Calculations on Cu2Mg11S12 (P-3m1) (partner: Ag(001)) with DFT (r2SCAN) yield a W_adh with Ag(001) (DFT, r²SCAN) of 1.19 J/m^2, a wetting ratio with the silver (001) surface calculated using the r²SCAN meta-GGA of 0.60 and a specific interfacial energy in contact with silver (001) using the r2SCAN functional of 0.51 J/m^2.